Calculated properties

| Compound | Space group | Case | Method | Density of electronic states g(E) within roughly 0.2 eV on either side of the Fermi level [states/eV per atom] |
|---|---|---|---|---|
| TaNi3 | Pmmn | - | HISS | 0.344 |
| TiMoReS<sub>6</sub> | Cm | uniaxially strained by +3.6% along [100] | SCAN+rVV10 | 0.171 |
| ScHfAl | P4/nmm | - | HSEsol+SOC | 0.679 |
| LaRh2PtB | P4/mmm | - | PBEsol+SOC | 0.175 |